HgS (space group P6₃/m), n-type carriers; HSE06 with spin–orbit coupling; thermoelectric power (TEP) at 900 K with doping of 1e+18 per cubic centimetre: -347 uV/K; thermoelectric power (TEP) at 900 K with doping of 1e+19 per cubic centimetre: -198 uV/K; thermoelectric power (TEP) at 900 K with doping of 1e+20 per cubic centimetre: -71 uV/K
CsSiHTeSe (space group Cm); r2SCAN with spin–orbit coupling; bandgap (r2SCAN, SOC included): 1.45 eV
Pb₂Cu₃Cl₈ (space group C2/m); r2SCAN+rVV10; magnetisation μ0M: 0.037 T; spin polarization at the Fermi level: -100 %
Rb₂NaCrO₄ (space group P2₁); r2SCAN+U; magnetisation μ0M: 0.084 T
kyawthuite (BiSbO₄), point defect Cr_Sb; r2SCAN with HSE06 band edges; number of unpaired electrons in the +2 charge state: 1; number of unpaired electrons in the +1 charge state: 0.00; number of unpaired electrons in the 0 charge state: 1; number of unpaired electrons in the -1 charge state: 2; number of unpaired electrons in the -2 charge state: 3
Ge(SeO₃)₂ (space group Pa3̄); DFT-r2SCAN; vibrational free energy F_vib at T = 50 K: 74 meV atom⁻¹; vibrational free energy F_vib at T = 100 K: 73 meV atom⁻¹; vibrational free energy F_vib at T = 200 K: 64 meV atom⁻¹; vibrational free energy F_vib at T = 298 K: 48 meV atom⁻¹; vibrational free energy F_vib at T = 600 K: -35 meV atom⁻¹; vibrational free energy F_vib at T = 1000 K: -198 meV atom⁻¹
orthorhombic BeSiN₂, point defect Beᵢ, Δμ at the growth limit of lowest defect ΔHf; r2SCAN with HSE06 band edges (remark: further charges may be stable); E_form (EF at midgap): 4.05 eV
Y₂ScInN₄ (space group Pmm2), point defect C_N (next to 3 In, 2 Sc and 1 Y), site fraction 1/16; PET-MAD-S 1.6 (machine-learned potential); energy of substitution: 3.13 eV
C₅H₆ClCrNO₃ (space group Cc); r2SCAN+rVV10; E_hull: 337 meV atom⁻¹; cohesive energy per atom: 4.71 eV per atom; theoretical density: 1.85 g/cc
MgCoAs₂O₇ (space group P2₁/c); DFT-HSE06; theoretical smallest direct band-gap energy Eg,dir: 4.04 eV
ordered ZnTe₀.₅Se₀.₅ (space group P4̄m2), point defect N_Te; r2SCAN+rVV10 with HSE06 band edges; (0/-) acceptor level above the valence band: 0.07 eV; (0/-) acceptor level below the conduction band: 1.91 eV
Sc₂Ru₅GeB₂ (space group P4/mbm); DFT-r2SCAN; size of the Ge NMR quadrupolar coupling CQ: 36.7 MHz; frequency of the uppermost Ge NQR line: 6.11 MHz; boron electric field gradient (Vzz): -0.08 ×10²¹ V/m²; electric field gradient asymmetry η at the boron nucleus: 0.85; size of the B NMR quadrupolar coupling CQ: 0.080 MHz; frequency of the uppermost B NQR line: 0.044 MHz